Computed values

orthorhombic ScTi5Co6 (#71)
functional: r2SCAN
mean Bader charge on scandium atoms: 1.46 e
mean Bader charge on titanium atoms: 1.31 e
mean Bader charge on cobalt atoms: -1.34 e

trigonal MgCoTeO6 (#149)
functional: r2SCAN+U
unsigned on-site spin magnetic moment (Co, w/ SOC): 0.94 μ_B

Mg2Pb (Fm-3m)
functional: optB88-vdW
G (polycrystalline average): 24.8 GPa
orientation-averaged Young's modulus: 60.5 GPa
Poisson coefficient ν in the isotropic approximation: 0.220
C11: 63.2 GPa
C12: 22.5 GPa
C13: 22.5 GPa
experiment: shear modulus 28.4 GPa (Voigt average from measured stiffnesses), Young's modulus 68.2 GPa, Poisson's ratio 0.21, C11 71.7 GPa, C12 22.1 GPa

triclinic ordered Hf0.875Zr0.125O2 (#1), N_O center, site 1a at 0.68 0.43 0.3
functional: r2SCAN with HSE06 band edges
remark: further charges may be stable
ZPL (e⁻ capture at q = 0): 4.33 eV
Franck–Condon relaxation energy on electron trapping by the 0 charge state: 1.22 eV
average phonon energy for electron capture in charge state 0: 55 meV
lower bound on the Huang–Rhys factor S for electron capture in charge state 0: 22.1
PL band maximum ħω_max for radiative capture of a CBM electron in charge state 0: 3.11 eV

tetragonal Na2CaBr4 (#139)
functional: LAK
calculated minimum vertical band gap: 3.884 eV

Li6FeV(CO3)2(PO4)2 (Pm)
functional: HSE06
calculated minimum direct energy gap: 3.36 eV

monoclinic NaAgGa2S2Te2 (#5)
functional: r2SCAN
softest optical mode frequency at q = 0 (negative if unstable): 37.00 cm⁻¹
direction-averaged optical dielectric constant: 6.571
orientationally averaged refractive index in the long-wavelength limit: 2.563

half-Heusler TiCoSb, +2.4% biaxial strain in the (001) plane, other dimensions held
functional: PBEsol
calculated bandgap: 1.0 eV

rhombohedral Zr2Ti2N3 (#166), double counting: following, bands: r2scan, kelvin: 600
functional: r2SCAN+DMFT at 600 K
share of the density of states projected onto magnetic ions at the poorer gap edge in dynamical mean-field theory (0 if there is no gap or a wide band sets it): 0.00 %

rhombohedral Cs6CaF8 (#148)
functional: r2SCAN
dNN(Ca–F): 2.28 Å
dNN(Cs–F): 2.92 Å

tetragonal Pt5Sn2 (#123)
functional: MACE-MPA-0 (machine-learned potential)
enthalpy of formation: -0.3 eV atom⁻¹

CaCo4Ga8 (I4/mmm)
functional: r2SCAN+SOC
orbital contribution to the Co magnetic moment with spins oriented along the c axis: 0.060 μ_B
m_orb(Co) for M ∥ a: 0.060 μ_B

orthorhombic TaCoRhIr (#47)
functional: r2SCAN
modulus of rigidity: 141 GPa
Young's modulus of elasticity: 360 GPa
Poisson ratio: 0.27
theoretical density: 15.9 g cm⁻³
bulk modulus: 263 GPa
elastic anisotropy index Aᵁ: 0.72

rhombohedral Ba2MgPd (#160)
functional: r2SCAN+rVV10
stiffness matrix element C11: 29.8 GPa
stiffness matrix element C12: 22.6 GPa
stiffness matrix element C13: 7.9 GPa
stiffness matrix element C33: 20.8 GPa
stiffness matrix element C44: 4.5 GPa
stiffness matrix element C14: 1.8 GPa

NbO-type MoN, (110) slab
functional: r2SCAN
γ_surf: 1.9 J m-2

orthorhombic BiAuO3 (#62)
functional: r2SCAN+rVV10
electron effective mass m*: 1.40 m_0

monoclinic BaSrAg (#12)
functional: r2SCAN
mean Bader charge on barium atoms: 0.91 e
mean Bader charge on strontium atoms: 0.73 e
mean Bader charge on silver atoms: -1.65 e

monoclinic Rb3CeY2Te6 (#12)
functional: r2SCAN+rVV10
Te 5s PDOS per atom integrated over occupied states: 1.7
mean energy of the filled tellurium 5s states measured from the valence band edge: -10.55 eV
Te 5p PDOS per atom integrated over occupied states: 4.8
mean energy of the filled tellurium 5p states measured from the valence band edge: -2.18 eV

β-GaSe (P63/mmc), at 600 K
functional: r2SCAN+rVV10
frequency ω at which the normalized cumulative κL reaches 50%: 49 cm⁻¹
frequency ω at which the normalized cumulative κL reaches 90%: 101 cm⁻¹

monoclinic Hf2ZrPd4As4 (#6)
functional: r2SCAN
bulk modulus B0: 135 GPa

amorphous HfO (atomic ratio Hf:O = 33.3:66.7), Na_Hf center
functional: HSE06
remark: this method missed its lab check; a learned potential made the glass; only 2 of 6 sites gave a value
standard deviation over sites of the vertical charge transition level above the VBM, charge -3 to -2: 0.04 eV

triclinic LaAu8Al2 (#2)
functional: r2SCAN
mean Bader charge on lanthanum atoms: 1.73 e
mean Bader charge on gold atoms: -0.70 e
mean Bader charge on aluminum atoms: 1.93 e

CuAu-type In0.5Ga0.5As, Ga_In center, in the growth that favours it most
functional: r2SCAN+rVV10 with HSE06 band edges
defect formation energy of the 0 charge state for EF at the valence band edge: -0.01 eV

orthorhombic Ni3Au5 (#65)
functional: r2SCAN
average Bader volume of Ni: 11.1 Å^3
average Bader volume of Au: 17.4 Å^3

monoclinic Sc6Ge2SbS3 (#12)
functional: r2SCAN
real part of the dielectric function at 633 nm: 6.4
imaginary part of the dielectric function at 633 nm: 14

orthorhombic Sr2LaSi4 (#71)
functional: r2SCAN
Sr 4d partial density of states at the Fermi level per eV per Sr atom: 0.53
La 5d partial density of states at the Fermi level per eV per La atom: 0.56
La 4f partial density of states at the Fermi level per eV per La atom: 0.17
Si 3p partial density of states at the Fermi level per eV per Si atom: 0.25

YIrPdSi2 (I-4m2)
functional: r2SCAN
product of resistivity and electron mean free path along the least favourable axis: 18.3 ×10⁻¹⁶ Ω m²

La2AuSi (Pmmm)
functional: MACE-MPA-0 (machine-learned potential)
remark: doubtful: it relaxed to a cell whose proportions differ from the given one's by over 8%
softest optical mode frequency at q = 0 (negative if unstable): 50.39 cm⁻¹

LiGe3N4 (Pca21)
functional: HSE06
calculated bandgap: 3.6 eV

tetragonal ordered LaIn0.8Ga0.2 (#123)
functional: r2SCAN
In 5p PDOS per atom integrated over occupied states: 1.9
occupied In 5p band centre relative to EF: -1.44 eV
Ga 4s PDOS per atom integrated over occupied states: 1.3
occupied Ga 4s band centre relative to EF: -5.95 eV
Ga 4p PDOS per atom integrated over occupied states: 1.9
occupied Ga 4p band centre relative to EF: -1.50 eV

hexagonal HfMo6P4 (#187)
functional: MACE-MPA-0 (machine-learned potential)
C44: 93.75 GPa
polycrystalline Poisson's ratio ν (Hill average): 0.349
polycrystalline longitudinal sound velocity: 5.568 km s⁻¹
shear sound speed (polycrystalline): 2.681 km s⁻¹
elastic-constant Debye temperature TD: 367.7 K

rhombohedral Zn3In2Te6 (#146)
functional: r2SCAN and r2SCAN+rVV10
remark: signs depend on the cell's orientation
lattice-mediated part of the Pockels coefficient r33: -0.90 pm/V
lattice-mediated part of the Pockels coefficient r13: 0.98 pm/V
lattice-mediated part of the Pockels coefficient r51: 0.26 pm/V
lattice-mediated part of the Pockels coefficient r11: 0.36 pm/V
lattice-mediated part of the Pockels coefficient r41: 0.10 pm/V
lattice-mediated part of the Pockels coefficient r22: -0.08 pm/V